DFT results

r2SCAN shifted to the HSE06 gap gives La3N6NpSr2 (C2/m) a n_∞ of 2.74, an optical dielectric constant of 7.52, a refractive index n (λ = 589 nm) of 2.73, a long-wavelength Δn of 0.154, a birefringence Δn at 589 nm of 0.660 and a photon energy hν at the 1 per micron onset of direct absorption of 1.39 eV.
r2SCAN+rVV10 shifted to the HSE06 gap gives C18H10Cl8CuF4N2S2 (P-1) a n_∞ of 1.77, an optical dielectric constant of 3.13, a refractive index n (λ = 589 nm) of 1.81, a long-wavelength Δn of 0.147, a birefringence Δn at 589 nm of 0.159 and an Abbe number of 27.
DFT-r2SCAN predicts that AuFe2Pt9 (P4/mmm) has a formation enthalpy of -0.20 eV per atom.
SevenNet-l3i5 (machine-learned potential) predicts that BCHf2 (I4_1/amd) has a formation enthalpy of -0.74 eV per atom.
PBEsol, with the gap widened to HSE06's gives BaN2Zr (P4/nmm) a high-frequency dielectric constant with the band gap corrected to the HSE06 value of 6.5 and a static dielectric constant ε_0 with a scissor correction to the HSE06 gap of 35.6.
DFT-PBEsol predicts that Hf3VC3N (R3m) has a N(E) within ~0.2 eV of E_F of 0.231 states/eV per atom, a Hill shear modulus of 197.5 GPa, a Young's modulus (Voigt–Reuss–Hill average) of 475.1 GPa, an elastic tensor component C11 of 519.8 GPa, an elastic tensor component C12 of 125.6 GPa and an elastic tensor component C13 of 151.8 GPa.
DFT-r2SCAN gives CaO6PtTe (P312) a modulus of elasticity in shear of 56 GPa and a Young's modulus of 144 GPa.
r2SCAN+rVV10 with HSE06 band edges gives a film of neodymium oxychloride (001) on tellurium dioxide (100) (remark: 4f levels left out) a barrier height for holes going from the film to the substrate of -1.29 eV and a barrier height for electrons going from the substrate to the film of 0.52 eV.